Computed values

We ran PBEsol+D3(BJ) on wurtzite GaAs (space group P63mc) and found that its unit-cell volume (Z = 2) is 89.49 Å³ and its volume per atom is 22.37 Å³.
When CsKPH (space group P3m1) is calculated with B1WC, the unit-cell volume (Z = 1) is 121.7 Å³.
When Zn4GaSi (space group Pmmm) is calculated with SG4, the unit-cell volume is 89.09 Å³, the number of formula units Z is 1 and the volume per atom is 14.85 Å³.
We ran r2SCAN meta-GGA on Al5N3As2 (space group C2) and found that its unit-cell volume is 286.1 Å³ and its number of atoms in the cell is 20.